Calculated properties

Formula, Symmetry, Theory, Remark, Result
Pb2OsO5, Immm, r²SCAN, -, net moment per formula unit 0.00 μB
yttrium molybdenum oxide (YMoO3), "Pnma, no. 62", r²SCAN, not the ground state, magnetic moment 3.0 μB/formula unit
wolframite-type magnesium tungsten oxide, "P2/c, no. 13", PBE, -, total spin moment 0.00 μB per formula unit
Mg2Ag2TeO6, "C2/m, no. 12", r²SCAN, -, net magnetic moment 0.00 μB per formula unit